Calculated properties

Li(O2)4 (space group P2/m)
functional: r2SCAN+rVV10
isochoric heat capacity (50 K): 46.8 J/(mol K)
isochoric heat capacity (100 K): 109.8 J/(mol K)
isochoric heat capacity (200 K): 161.1 J/(mol K)
isochoric heat capacity (298 K): 178.2 J/(mol K)
isochoric heat capacity (600 K): 201.6 J/(mol K)
isochoric heat capacity (1000 K): 213.3 J/(mol K)

Ba5Sb3 (space group P63/mcm)
functional: r2SCAN+rVV10
isochoric heat capacity (50 K): 135.2 J/(mol K)
isochoric heat capacity (100 K): 179.2 J/(mol K)
isochoric heat capacity (200 K): 193.6 J/(mol K)
isochoric heat capacity (298 K): 196.8 J/(mol K)
isochoric heat capacity (600 K): 199.2 J/(mol K)
isochoric heat capacity (1000 K): 199.2 J/(mol K)

ScAlO3 perovskite (space group Pnma)
functional: r2SCAN
isochoric heat capacity (50 K): 4.0 J/(mol K)
isochoric heat capacity (100 K): 21.5 J/(mol K)
isochoric heat capacity (200 K): 61.5 J/(mol K)
isochoric heat capacity (298 K): 86.5 J/(mol K)
isochoric heat capacity (600 K): 113.0 J/(mol K)
isochoric heat capacity (1000 K): 120.0 J/(mol K)

Na2Si2S5 (space group Cmcm)
functional: r2SCAN
isochoric heat capacity (50 K): 58.5 J/(mol K)
isochoric heat capacity (100 K): 113.4 J/(mol K)
isochoric heat capacity (200 K): 168.3 J/(mol K)
isochoric heat capacity (298 K): 192.6 J/(mol K)
isochoric heat capacity (600 K): 215.1 J/(mol K)
isochoric heat capacity (1000 K): 220.5 J/(mol K)

NiSiO3 (space group C2/c)
functional: r2SCAN+U
isochoric heat capacity (50 K): 9.0 J/(mol K)
isochoric heat capacity (100 K): 30.0 J/(mol K)
isochoric heat capacity (200 K): 63.0 J/(mol K)
isochoric heat capacity (298 K): 83.0 J/(mol K)
isochoric heat capacity (600 K): 109.0 J/(mol K)
isochoric heat capacity (1000 K): 118.5 J/(mol K)

strontium gold phosphide (SrAu2P4) (space group Fddd)
functional: r2SCAN
isochoric heat capacity (50 K): 63.0 J/(mol K)
isochoric heat capacity (100 K): 99.4 J/(mol K)
isochoric heat capacity (200 K): 140.0 J/(mol K)
isochoric heat capacity (298 K): 156.1 J/(mol K)
isochoric heat capacity (600 K): 169.4 J/(mol K)
isochoric heat capacity (1000 K): 172.9 J/(mol K)

GaTeS3 (space group P2_1/c)
functional: r2SCAN+rVV10
isochoric heat capacity (50 K): 40.0 J/(mol K)
isochoric heat capacity (100 K): 71.0 J/(mol K)
isochoric heat capacity (200 K): 102.0 J/(mol K)
isochoric heat capacity (298 K): 113.0 J/(mol K)
isochoric heat capacity (600 K): 121.5 J/(mol K)
isochoric heat capacity (1000 K): 123.5 J/(mol K)

lanthanum zirconium oxide (La2ZrO5) (space group Pnma)
functional: r2SCAN
isochoric heat capacity (50 K): 32.8 J/(mol K)
isochoric heat capacity (100 K): 78.4 J/(mol K)
isochoric heat capacity (200 K): 138.4 J/(mol K)
isochoric heat capacity (298 K): 164.8 J/(mol K)
isochoric heat capacity (600 K): 189.6 J/(mol K)
isochoric heat capacity (1000 K): 196.0 J/(mol K)

barium gold sulfide (BaAuS6) (space group P-1)
functional: r2SCAN+rVV10
isochoric heat capacity (50 K): 64.0 J/(mol K)
isochoric heat capacity (100 K): 119.2 J/(mol K)
isochoric heat capacity (200 K): 164.0 J/(mol K)
isochoric heat capacity (298 K): 180.8 J/(mol K)
isochoric heat capacity (600 K): 194.4 J/(mol K)
isochoric heat capacity (1000 K): 197.6 J/(mol K)

Ag2TeS3 (space group Cc)
functional: r2SCAN
isochoric heat capacity (50 K): 64.8 J/(mol K)
isochoric heat capacity (100 K): 101.4 J/(mol K)
isochoric heat capacity (200 K): 131.4 J/(mol K)
isochoric heat capacity (298 K): 140.4 J/(mol K)
isochoric heat capacity (600 K): 147.0 J/(mol K)
isochoric heat capacity (1000 K): 148.8 J/(mol K)

strontium iron ruthenium oxide (Sr8Fe2Ru2O13) (space group C2/m)
functional: r2SCAN+U
isochoric heat capacity (50 K): 100 J/(mol K)
isochoric heat capacity (100 K): 270 J/(mol K)
isochoric heat capacity (200 K): 453 J/(mol K)
isochoric heat capacity (298 K): 528 J/(mol K)
isochoric heat capacity (600 K): 595 J/(mol K)
isochoric heat capacity (1000 K): 612 J/(mol K)

Ca2GeO4 (space group P21/c)
functional: r2SCAN
isochoric heat capacity (50 K): 20.3 J/(mol K)
isochoric heat capacity (100 K): 60.9 J/(mol K)
isochoric heat capacity (200 K): 111.3 J/(mol K)
isochoric heat capacity (298 K): 135.8 J/(mol K)
isochoric heat capacity (600 K): 162.4 J/(mol K)
isochoric heat capacity (1000 K): 170.1 J/(mol K)

scandium selenide (ScSe2) (space group C2/m)
functional: r2SCAN
isochoric heat capacity (50 K): 24.3 J/(mol K)
isochoric heat capacity (100 K): 49.5 J/(mol K)
isochoric heat capacity (200 K): 66.3 J/(mol K)
isochoric heat capacity (298 K): 70.8 J/(mol K)
isochoric heat capacity (600 K): 73.8 J/(mol K)
isochoric heat capacity (1000 K): 74.4 J/(mol K)

RhSeF (space group C2/m)
functional: r2SCAN+rVV10
isochoric heat capacity (50 K): 12.9 J/(mol K)
isochoric heat capacity (100 K): 35.1 J/(mol K)
isochoric heat capacity (200 K): 59.4 J/(mol K)
isochoric heat capacity (298 K): 67.2 J/(mol K)
isochoric heat capacity (600 K): 72.9 J/(mol K)
isochoric heat capacity (1000 K): 74.1 J/(mol K)

strontium lanthanum niobium oxide (Sr3LaNb3O12) (space group R3)
functional: r2SCAN
isochoric heat capacity (50 K): 76 J/(mol K)
isochoric heat capacity (100 K): 182 J/(mol K)
isochoric heat capacity (200 K): 312 J/(mol K)
isochoric heat capacity (298 K): 376 J/(mol K)
isochoric heat capacity (600 K): 443 J/(mol K)
isochoric heat capacity (1000 K): 462 J/(mol K)

MgHg2Te3 (space group Cc)
functional: r2SCAN+rVV10
isochoric heat capacity (50 K): 80.4 J/(mol K)
isochoric heat capacity (100 K): 118.2 J/(mol K)
isochoric heat capacity (200 K): 139.2 J/(mol K)
isochoric heat capacity (298 K): 144.6 J/(mol K)
isochoric heat capacity (600 K): 148.2 J/(mol K)
isochoric heat capacity (1000 K): 149.4 J/(mol K)

barium calcium magnesium phosphide (BaCaMgP2) (space group Cmc2_1)
functional: r2SCAN+rVV10
isochoric heat capacity (50 K): 30.5 J/(mol K)
isochoric heat capacity (100 K): 70.5 J/(mol K)
isochoric heat capacity (200 K): 105.0 J/(mol K)
isochoric heat capacity (298 K): 115.0 J/(mol K)
isochoric heat capacity (600 K): 122.0 J/(mol K)
isochoric heat capacity (1000 K): 124.0 J/(mol K)

Ba2P2TeO9 (space group P-1)
functional: r2SCAN
isochoric heat capacity (50 K): 62 J/(mol K)
isochoric heat capacity (100 K): 126 J/(mol K)
isochoric heat capacity (200 K): 202 J/(mol K)
isochoric heat capacity (298 K): 246 J/(mol K)
isochoric heat capacity (600 K): 309 J/(mol K)
isochoric heat capacity (1000 K): 333 J/(mol K)

CrB-type ZrAl
functional: r2SCAN
isochoric heat capacity (50 K): 9.4 J/(mol K)
isochoric heat capacity (100 K): 25.4 J/(mol K)
isochoric heat capacity (200 K): 40.4 J/(mol K)
isochoric heat capacity (298 K): 45.2 J/(mol K)
isochoric heat capacity (600 K): 48.6 J/(mol K)
isochoric heat capacity (1000 K): 49.4 J/(mol K)

NiMoO4 (space group Cmcm)
functional: r2SCAN+U
isochoric heat capacity (50 K): 15.6 J/(mol K)
isochoric heat capacity (100 K): 48.0 J/(mol K)
isochoric heat capacity (200 K): 90.0 J/(mol K)
isochoric heat capacity (298 K): 111.0 J/(mol K)
isochoric heat capacity (600 K): 136.2 J/(mol K)
isochoric heat capacity (1000 K): 144.0 J/(mol K)

magnesium zinc chromium nitride (MgZn2CrN4) (space group Pmn2_1)
functional: r2SCAN
isochoric heat capacity (50 K): 19.2 J/(mol K)
isochoric heat capacity (100 K): 55.2 J/(mol K)
isochoric heat capacity (200 K): 110.4 J/(mol K)
isochoric heat capacity (298 K): 144.0 J/(mol K)
isochoric heat capacity (600 K): 181.6 J/(mol K)
isochoric heat capacity (1000 K): 192.8 J/(mol K)

mercury zinc selenide (HgZnSe2) (space group I-42d)
functional: r2SCAN+rVV10
isochoric heat capacity (50 K): 43.2 J/(mol K)
isochoric heat capacity (100 K): 72.8 J/(mol K)
isochoric heat capacity (200 K): 91.2 J/(mol K)
isochoric heat capacity (298 K): 95.6 J/(mol K)
isochoric heat capacity (600 K): 98.8 J/(mol K)
isochoric heat capacity (1000 K): 99.6 J/(mol K)

spinel MnRh2O4
functional: r2SCAN+U
isochoric heat capacity (50 K): 14.0 J/(mol K)
isochoric heat capacity (100 K): 44.1 J/(mol K)
isochoric heat capacity (200 K): 98.7 J/(mol K)
isochoric heat capacity (298 K): 130.2 J/(mol K)
isochoric heat capacity (600 K): 161.7 J/(mol K)
isochoric heat capacity (1000 K): 169.4 J/(mol K)

GeSi2Se6 (space group C2/c)
functional: r2SCAN+rVV10
isochoric heat capacity (50 K): 78.3 J/(mol K)
isochoric heat capacity (100 K): 133.2 J/(mol K)
isochoric heat capacity (200 K): 184.5 J/(mol K)
isochoric heat capacity (298 K): 203.4 J/(mol K)
isochoric heat capacity (600 K): 218.7 J/(mol K)
isochoric heat capacity (1000 K): 222.3 J/(mol K)